First-principles data

When Hf$_{2}$InSb$_{3}$ [P-4m2, #115] is calculated with r²SCAN, the energy above the convex hull is 81 meV/atom, the E$_{coh}$ is 4.21 eV/atom, the electronic DOS g(E$_{F}$) is 0.36 per eV per atom, the Sommerfeld constant without mass enhancement is 5.16 mJ/(mol K²), the mass per unit volume is 9.83 g/cm³ and the energy of formation including the spin-orbit interaction is -0.422 eV/atom.
When RaPt$_{2}$O$_{6}$ [P-31m, #162] is calculated with r²SCAN, the energy above the convex hull is 18 meV/atom, the E$_{coh}$ is 4.44 eV/atom, the electronic DOS g(E$_{F}$) is 0.09 per eV per atom, the Sommerfeld constant without mass enhancement is 1.89 mJ/(mol K²), the mass per unit volume is 8.28 g/cm³ and the energy of formation including the spin-orbit interaction is -1.153 eV/atom.